Computed values

| Crystal | Space group | System | Method | RPBE formation energy with respect to the mixture of competing phases [meV/atom] |
|---|---|---|---|---|
| Hf5Si3 | No. 193 | compare: mixture | RPBE against the same mixture relaxed again | 35 |